DFT results

blue gold (AuIn2) was studied in r2SCAN, where its cell volume equals 283.4 Å³, its number of formula units Z equals 4 and its volume per atom equals 23.62 Å³.
Within SCAN, Cd4Te3S in P-43m is found to have a cell volume of 258.2 Å³ and a number of formula units Z of 1.
Within PBEsol, MnPd in P4/mmm (remark: not the ground state) is found to have a cell volume (2 atoms) of 28.78 Å³ and a volume per atom of 14.39 Å³.
AsI3 in P-31m was studied in PBE+D3(BJ), where its cell volume (Z = 2) equals 293.8 Å³.
Within LDA, Al2InGa3N3P3 in P31m is found to have a cell volume (Z = 1) of 186.4 Å³ and a volume per atom of 15.53 Å³.
barium lanthanum titanium oxide (BaLa4Ti4O15) in P3c1 was studied in HSEsol, where its cell volume (48 atoms) equals 588.0 Å³.
PdZrSe2S2 in R-3m was studied in r2SCAN+rVV10, where its cell volume (hexagonal axes) equals 410.9 Å³, its number of atoms in the cell equals 18 and its volume per atom equals 22.83 Å³.
Within r2SCAN, yttrium tantalum germanide (YTaGe) in I4/mmm is found to have a cell volume (12 atoms) of 253.2 Å³.
Within r2SCAN+rVV10, Tl2SnAs2S6 in P-3 is found to have a cell volume (Z = 1) of 276.8 Å³.
the Ba-Sr-Zn-Bi compound BaSrZnBi2 in Cmc21 was studied in PBEsol, where its cell volume equals 686.7 Å³ and its number of atoms in the cell equals 20.
Within PBEsol, Ag3TaSSe3 in R3m is found to have a cell volume (hexagonal axes) of 669.1 Å³ and a number of atoms in the cell of 24.
the Fe-Pt-Ni compound Fe2PtNi in Pmmm was studied in EAM (force field), where its cell volume (Z = 1) equals 47.31 Å³.
Within r2SCAN+rVV10, Sb4Se3SI4 in Pm is found to have a cell volume of 378.6 Å³ and a number of atoms in the cell of 12.
CaCuSb in P63/mmc was studied in r2SCAN, where its cell volume (6 atoms) equals 140.2 Å³.
Ru2Nb3O10 in P42/mnm was studied in SCAN, where its cell volume equals 337.5 Å³ and its number of formula units Z equals 2.
Within WC, barium yttrium oxide (BaY2O4) in Fd-3m is found to have a cell volume (Z = 8) of 974.8 Å³ and a volume per atom of 17.41 Å³.
Mn2FeCoPd2Ni10 in I4/mmm was studied in PET-OMat-S (machine-learned potential), where its cell volume (32 atoms) equals 377.3 Å³.
Within r2SCAN+rVV10, barium tin sulfide (Ba3SnS4) in R3m is found to have a cell volume (hexagonal axes, 24 atoms) of 752.6 Å³.
Within PET-OMAD-S (machine-learned potential), B1 SrO is found to have a cell volume of 134.6 Å³, a number of formula units Z of 4 and a volume per atom of 16.82 Å³.
Within r2SCAN+U, magnesium vanadium oxide (Mg3V2O8) in I-4 is found to have a cell volume of 887.6 Å³ and a number of formula units Z of 6.
tungsten zirconium nitride (WZrN2) in Pmma was studied in PBE, where its cell volume (Z = 2) equals 89.54 Å³ and its volume per atom equals 11.19 Å³.
magnesium mercury telluride (MgHgTe2) in Pmn21 was studied in PET-MAD-S 1.6 (machine-learned potential), where its cell volume equals 276.8 Å³ and its number of formula units Z equals 2.
Mg2Cd2S3Se in P3m1 was studied in PET-OMat-S (machine-learned potential), where its cell volume (8 atoms) equals 203.9 Å³.
the Li-Zn-Sn compound LiZnSn2 in P-3m1 was studied in MACE-MPA-0 (machine-learned potential), where its cell volume equals 88.56 Å³ and its number of atoms in the cell equals 4.
the Hf-Ni-Al compound Hf2NiAl3 in R-3m was studied in LAK, where its cell volume (hexagonal axes, 18 atoms) equals 296.0 Å³.
inverse Heusler Mn2FeAl in F-43m was studied in LDA (remark: doubtful), where its cell volume equals 171.9 Å³ and its number of atoms in the cell equals 16.
the Ti-Ta-Al compound TiTa2Al4 in I4/mmm was studied in rev-vdW-DF2, where its cell volume (14 atoms) equals 239.8 Å³ and its volume per atom equals 17.13 Å³.
Within r2SCAN, cobalt nickel tantalum silicide (Co6NiTa2Si2) in P3m1 is found to have a cell volume (Z = 1) of 131.2 Å³.
sodium vanadium selenide (Na3VSe4) in P-421c was studied in r2SCAN+rVV10, where its cell volume equals 388.0 Å³ and its number of formula units Z equals 2.
Within r2SCAN, Cu4P3Se4 in P-1 is found to have a cell volume (22 atoms) of 442.0 Å³.
the Mo-Nb compound MoNb9 in P4/mmm was studied in GFN1-xTB (tight binding), where its cell volume (10 atoms) equals 186.7 Å³.
Within r2SCAN+U, lithium palladium molybdenum fluoride (LiPdMoF6) in P42nm is found to have a cell volume of 228.4 Å³ and a number of atoms in the cell of 18.